Simulation summary

A (010)-oriented surface of monoclinic Rb8Fe2O7 (P21/c, #14) (Rb termination above Rb, O, FeO2, Rb, Rb, O, Rb, Rb, FeO2, O, Rb, Rb, Rb, Rb, O, FeO2, Rb and Rb, from the bulk band edges) was studied in r2SCAN+U, where its surface ionization energy equals 1.9 eV.
cubic Y4MgCo (F-43m, #216) was studied in r2SCAN, where its magnetic moment equals 0.0 μB per atom.